Simulation summary

- ZnAlSbTe (Pmn21): DFT-HSE06 unit cell volume (8 atoms) 233.5 Å³, volume per atom 29.19 Å³
- monoclinic Ag2Mg7Na5Sb7 (Pm): DFT-r2SCAN unit cell volume 540.3 Å³, number of formula units Z 1
- trigonal GeI6SbTl (P312): DFT-r2SCAN unit cell volume 393.8 Å³, number of atoms in the cell 9
- rhombohedral Mo31O48P (R3): r2SCAN+U unit cell volume (hexagonal axes) 2882 Å³, number of formula units Z 3, volume per atom 12.01 Å³
- monoclinic AsMoNb2Te3 (P21/m): r2SCAN+rVV10 unit cell volume 327.6 Å³, number of atoms in the cell 14
- cubic NbNi3Te4 (P-43m): DFT-PBEsol unit cell volume (8 atoms) 181.3 Å³
- tetragonal AgGa2NaS4 (I-4): DFT (LDA) unit cell volume 338.0 Å³, number of atoms in the cell 16
- tetragonal FePd3 (P4/mmm): EAM (force field) (remark: not the ground state) unit cell volume 56.03 Å³, number of formula units Z 1
- tetragonal CaO4Zn3 (I-42m): DFT (LDA) unit cell volume 200.4 Å³, number of atoms in the cell 16
- griceite (FLi): MACE-MPA-0 (machine-learned potential) unit cell volume (8 atoms) 68.92 Å³
- monoclinic HgNaSe (C2/m): DFT-PBEsol unit cell volume 329.5 Å³, number of formula units Z 4
- Bi2Si2O7 (C2/m): BEEF-vdW unit cell volume (Z = 2) 318.7 Å³, volume per atom 14.49 Å³
- rhombohedral Co3Ni2Pd2 (R3m): SevenNet-0 (machine-learned potential) unit cell volume (hexagonal axes) 262.6 Å³, number of formula units Z 3
- cubic perovskite BaMoO3: r2SCAN-L unit cell volume 66.35 Å³, number of formula units Z 1
- BaCr5Se8 (C2/m): DFT-PBE unit cell volume 590.2 Å³, number of formula units Z 2
- ilmenite-type GeMnO3: PET-OMat-S (machine-learned potential) unit cell volume (hexagonal axes) 328.2 Å³, number of formula units Z 6, volume per atom 10.94 Å³
- AgAlSiS4 (I-4): DFT-HSE06 unit cell volume 312.9 Å³, number of formula units Z 2
- zinc blende NSc: PET-OMat-S (machine-learned potential) unit cell volume 117.3 Å³, number of atoms in the cell 8
- SrRhSi2 (P21/m): DFT-r2SCAN unit cell volume (8 atoms) 154.3 Å³
- triclinic C2H10N2Nd2O16S4 (P-1): r2SCAN+rVV10 unit cell volume 368.3 Å³, number of formula units Z 1
- trigonal S6W5 (P-31c): DFT-PBEsol unit cell volume 328.5 Å³, number of atoms in the cell 22
- triclinic Mo2OsTe4 (P-1): r2SCAN+rVV10 unit cell volume (Z = 2) 354.8 Å³, volume per atom 25.34 Å³
- orthorhombic ordered Hg0.25Zn0.75Te (Pmn21): r2SCAN+rVV10 unit cell volume 473.4 Å³, number of atoms in the cell 16
- Bi8Se3Te (P3m1): DFT (LDA) unit cell volume (12 atoms) 369.9 Å³
- tetragonal CeHg2Sr (P4/mmm): DFT-r2SCAN unit cell volume (4 atoms) 118.8 Å³
- monoclinic Co5Pd2 (C2/m): DFT-PBEsol unit cell volume (14 atoms) 164.2 Å³
- tetragonal LaPtRhSn2 (P4/nmm): DFT-r2SCAN unit cell volume (Z = 2) 222.2 Å³
- CO2 (P3221): DFT-PBE unit cell volume (Z = 3) 66.61 Å³
- β-GaS (P63/mmc): DFT-r2SCAN unit cell volume (Z = 4) 180.5 Å³, volume per atom 22.56 Å³
- cubic Ca3NSb (Pm-3m): DFT-PBE unit cell volume (5 atoms) 116.4 Å³
- SnGe2Te3 (P4/mmm): MACE-MPA-0 (machine-learned potential) unit cell volume (Z = 2) 347.7 Å³, volume per atom 28.97 Å³
- orthorhombic AlO4Sb (Cmmm): DFT-r2SCAN unit cell volume (Z = 2) 122.2 Å³